Crystal; Symmetry; Method; Result
TiMoSeS; P3m1; r2SCAN; "unit-cell volume 62.82 Å³; number of atoms in the cell 4; volume per atom 15.71 Å³"
HfTa2Si6; C222, No. 21; r2SCAN; unit cell volume (Z = 2) 268.0 Å³